Computed values

HSE06+D3 predicts that CoThCl6 (Pnna) has an E_f of -1.98 eV atom⁻¹.
r2SCAN meta-GGA predicts that Ca3Cu2Zn2Si4 (Immm) has a principal component of the electric field gradient at the copper site of 7.73 ×10²¹ V/m², an EFG asymmetry parameter η at the Cu site of 0.21, a modulus of the copper nuclear quadrupole coupling e²Qq/h of 41.1 MHz, a maximum copper nuclear quadrupole resonance (NQR) frequency of 20.7 MHz, a principal component of the electric field gradient at the zinc site of -2.52 ×10²¹ V/m² and an EFG asymmetry parameter η at the Zn site of 0.12.
r2SCAN meta-GGA predicts that Ti2Ni2GeSb (I-42d) has an average phonon frequency of the Ti atoms of 221 1/cm, an average phonon frequency of the Ni atoms of 197 1/cm, an average phonon frequency of the Ge atoms of 178 1/cm and an average phonon frequency of the Sb atoms of 157 1/cm.
r2SCAN meta-GGA predicts that Ba4Nb9HO16 (P4/nmm) has a volumetric mass density of 6.76 g/cm3, a signed distance to the hull of all other phases (positive above) of 32 meV/atom, an atomisation energy per atom of 6.48 eV atom⁻¹ and a density of states at the Fermi level of 0.16 per eV per atom.
r2SCAN+rVV10 gives Mo2N(100) (I4_1/amd) on top of Al4C3(0001) (R-3m) a shortest film–substrate distance of 2.02 angstrom and a potential step due to the interface dipole of 0.95 eV.
r2SCAN meta-GGA predicts that Sc4Mg3Fe (P4/mmm) has a V/N of 21.7 Å³ per atom.
r2SCAN shifted to the HSE06 gap gives BaCdPH (R-3m) a zero-frequency electronic refractive index of 2.73, an optical dielectric constant of 7.46, a refractive index at a wavelength of 589 nm of 3.30, a birefringence in the long-wavelength limit of 0.240, a birefringence Δn at 589 nm of 0.512 and a photon energy hν at the 1 per micron onset of direct absorption of 1.97 eV.
DFT-LDA gives Ba2Bi2O5 (Ima2) (remark: doubtful: it includes the strain energy of another functional's geometry) an E_f of -2.09 eV atom⁻¹.